DFT results

Crystal  Space group  Functional  Volume of the conventional unit cell [Å³]  Number of formula units Z
Al2BN3  P6_3mc, hexagonal  PBEsol  107.9  2